First-principles data

- Ca2N2P2SnZr (P2/m, No. 10): MACE-MPA-0 (machine-learned potential) unit cell volume 144.7 Å³, number of formula units Z 1, volume per atom 18.08 Å³
- LiTi2Ta3N6 (P63/mcm): r2SCAN unit cell volume (Z = 2) 235.2 Å³, volume per atom 9.800 Å³
- Al2Nb (P6/mmm): SevenNet-l3i5 (machine-learned potential) cell volume 48.99 Å³, number of atoms in the cell 3, volume per atom 16.33 Å³
- GeN4Si2 (Cc, No. 9): GFN1-xTB (tight binding) cell volume (Z = 4) 304.4 Å³
- MoPt3 (Pmmm): EAM (force field) unit-cell volume 60.97 Å³, number of atoms in the cell 4, volume per atom 15.24 Å³
- lanthanum manganese zinc nitride (La6MnZnN2) (I4/mmm, No. 139): HSE06 (remark: doubtful) volume of the conventional unit cell (20 atoms) 511.1 Å³, volume per atom 25.56 Å³
- CrS8Sb3 (R-3m, No. 166): vdW-DF-C09 unit cell volume (hexagonal axes, Z = 3) 791.5 Å³
- AsCuIn2Te2 (I-4m2, No. 119): r2SCAN+rVV10 cell volume V (Z = 2) 351.1 Å³
- cubic diamond (C): LDA volume of the unit cell 44.14 Å³, number of atoms in the cell 8, volume per atom 5.518 Å³
- lithium cobalt bromide (Li2CoBr4) (Cmmm, No. 65): r2SCAN+rVV10 volume of the conventional unit cell (14 atoms) 311.2 Å³
- CaLaAgAu (F-43m): r2SCAN unit-cell volume 410.2 Å³, number of atoms in the cell 16
- cadmium chloride (CdCl2) (R-3m, No. 166): PBE+D3(BJ) volume of the conventional unit cell (hexagonal axes, Z = 3) 223.7 Å³